Calculated properties

* ZrMo2ReS8 [P3m1]: PBE+D3(BJ) cell volume (Z = 1) 219.0 Å³
* Nb3C2 [P4/mbm, no. 127]: r²SCAN-L cell volume V 121.9 Å³, number of formula units Z 2, volume per atom 12.19 Å³
* VN [Fm-3m, no. 225]: RPBE unit-cell volume (Z = 4) 71.50 Å³, volume per atom 8.937 Å³
* Li2Ba4Cd3P6 [Cmcm, no. 63]: r²SCAN+rVV10 unit cell volume 1490 Å³, number of formula units Z 4, volume per atom 24.83 Å³
* CaMg2InO [P4/mmm]: MACE-MPA-0 (machine-learned potential) cell volume V (Z = 1) 96.09 Å³
* K3As [Fm-3m, no. 225]: PET-OMat-S (machine-learned potential) volume of the unit cell 549.8 Å³, number of formula units Z 4
* MgZnSn2As4 [I-4, no. 82]: r²SCAN+rVV10 cell volume V 418.4 Å³, number of formula units Z 2
* MgNi2Te3 [P6322, no. 182]: r²SCAN unit cell volume 251.2 Å³, number of atoms in the cell 12
* Ag3O [R-3]: r²SCAN unit cell volume (hexagonal axes) 366.5 Å³, number of atoms in the cell 24
* PtNi5 [P-6m2, no. 187]: OFR2 unit cell volume (Z = 1) 69.08 Å³, volume per atom 11.51 Å³
* LaAuS2 [P63/mmc, no. 194]: r²SCAN volume of the conventional unit cell (Z = 2) 249.4 Å³
* LaYBiSe [Cm, no. 8]: PET-MAD-S 1.6 (machine-learned potential) unit-cell volume (8 atoms) 239.9 Å³